Within r2SCAN, orthorhombic CNNbTi [Pmma, orthorhombic] is found to have a volume of the conventional unit cell of 83.32 Å³ and a number of atoms in the cell of 8.

NpCl6 [R-3] was studied in r²SCAN+rVV10, where its volume of the conventional unit cell (hexagonal axes, Z = 3) equals 594.3 Å³.

Within r²SCAN+rVV10, trigonal I6PbTh [P-31c, trigonal] is found to have a volume of the conventional unit cell of 709.8 Å³, a number of formula units Z of 2 and a volume per atom of 44.36 Å³.

hexagonal AuCeGe [P6_3mc, hexagonal] was studied in PBEsol, where its volume of the conventional unit cell equals 130.5 Å³ and its number of formula units Z equals 2.

Within r2SCAN, monoclinic Co3Ni2O8 [C2/m, monoclinic] is found to have a volume of the conventional unit cell of 239.6 Å³ and a number of atoms in the cell of 26.

Np2AmO6 [P-3m1] was studied in r2SCAN, where its volume of the conventional unit cell (Z = 1) equals 118.5 Å³.

Within LDA, tetragonal AlNbRu2 [P4/mmm, tetragonal] is found to have a volume of the conventional unit cell (Z = 1) of 56.47 Å³.

Within PBEsol, orthorhombic AlCoPtTi [Pmma, orthorhombic] is found to have a volume of the conventional unit cell of 108.5 Å³ and a number of formula units Z of 2.